Calculations on the (110) surface plane of RhNi₄ (I4/mmm) (5.4 Å slab) with HSE12s yield a calculated energy band gap of 0.00 eV.